Crystal, Symmetry, Theory, Result
monoclinic ZnPbGeO4, Cc, HSE06 with spin-orbit coupling, share of the conduction edge's spins on one axis in HSE06 100 %; spin splitting at the conduction edge in HSE06 202 meV; band gap with spin-orbit coupling in HSE06 4.51 eV; share of the valence edge's spins on one axis in HSE06 67 %; spin splitting at the valence edge in HSE06 14 meV; Rashba coefficient of the conduction edge in HSE06 1.04 eV Å
monoclinic Bi3KO4I2, Cm, HSE06 with spin-orbit coupling, share of the conduction edge's spins on one axis in HSE06 57 %; spin splitting at the conduction edge in HSE06 384 meV; band gap with spin-orbit coupling in HSE06 2.11 eV; share of the valence edge's spins on one axis in HSE06 98 %; spin splitting at the valence edge in HSE06 8 meV; Rashba coefficient of the conduction edge in HSE06 1.84 eV Å
Hg2(BF4)F, Imm2, HSE06 with spin-orbit coupling, share of the conduction edge's spins on one axis in HSE06 99 %; spin splitting at the conduction edge in HSE06 2 meV; band gap with spin-orbit coupling in HSE06 4.00 eV; spin splitting at the valence edge in HSE06 2 meV; Rashba coefficient of the conduction edge in HSE06 0.17 eV Å; overall share of the conduction edge's spins on one axis in HSE06 99 %
La3WO6(BO3), P63, HSE06 with spin-orbit coupling, share of the conduction edge's spins on one axis in HSE06 49 %; spin splitting at the conduction edge in HSE06 4 meV; band gap with spin-orbit coupling in HSE06 4.83 eV; spin splitting at the valence edge in HSE06 11 meV; Rashba coefficient of the conduction edge in HSE06 0.05 eV Å; overall share of the conduction edge's spins on one axis in HSE06 49 %